DFT results

At the r2SCAN level, Ta in dilute solid solution in C49 TiSi₂ (remark: it replaces Ti) shows a heat of solution at saturation of 0.48 eV and a change of volume of 1.6 Å³ per solute atom. According to r2SCAN, Si in dilute solid solution in NiRhP (P4/nmm, no. 129) (remark: it replaces P) has a heat of solution at saturation of -0.10 eV and a change of volume of 0.7 Å³ per solute atom.